Computed values

rhombohedral Bi2AuBa4 (R-3m) | r2SCAN+rVV10 | Ba 5p PDOS per atom integrated over occupied states 6.0 | occupied Ba 5p band center relative to the Fermi level -14.73 eV | Au 5d PDOS per atom integrated over occupied states 9.9 | occupied Au 5d band center relative to the Fermi level -4.70 eV | Bi 6s PDOS per atom integrated over occupied states 1.8 | occupied Bi 6s band center relative to the Fermi level -10.66 eV